r²SCAN run on Ca₂Hf₇O₁₆ in No. 148 finished: electronic permittivity by r2SCAN = 4.24
r²SCAN run on B31 MnP finished: density = 5.78 g/cm³, energy above competing phases = -54 meV/atom, cohesive energy = 3.87 eV/atom, states at Fermi level = 0.47 per eV per atom [measured: density = 5.776 g/cm³ (X-ray)]